DFT results

Ta3Al5 (P4/mmm) was studied in PET-OMat-S (machine-learned potential), where its ΔE_f equals -0.21 eV atom⁻¹.